First-principles data

FeCuTmBaO5 (space group P4mm, tetragonal), couplings: orders-hse06, transition: Néel, kelvin: 300 by UppASD on a fit to orders in HSE06 => frequency of the highest magnons at 300 K 74.4 THz, width of the highest magnons' line at 300 K 3.9 THz, Néel temperature that the spin dynamics takes 732 K